Simulation summary

formula, space group, theory, remark, net moment per formula unit [μB]
tetragonal Ba2S4Ta, "I4/mmm, no. 139", r2SCAN+rVV10, -, 0.00
Ca2Pd2CoNiP4, C222, r2SCAN+rVV10, another spin order may be lower, 1.54
RbPO3, P21/c, r2SCAN, -, 0.00
monoclinic CoCs2F6Tl, "C2/m, no. 12", r2SCAN, another spin order may be lower, 4.0
tetragonal AsGa2Sb, "I-42d, no. 122", HSE06+D3, -, 0.00
rhombohedral GaSbTe, "R-3m, no. 166", r2SCAN+rVV10, -, 0.00
orthorhombic Fe4MnSi3, "Amm2, no. 38", PBE, -, 8.63
In2Ga2GeSiAs3P, Cm, r2SCAN+rVV10, -, 0.00
orthorhombic LuS3Sc, "Pmmn, no. 59", r2SCAN, -, 0.00
rhombohedral Eu3MgSe2Te2, "R3m, no. 160", MS-B86bl, another spin order may be lower, 21.00
TlCaCl3, Pm-3m, r2SCAN, -, 0.00
triclinic CoCuF6, "P-1, no. 2", r2SCAN+U, -, 2.0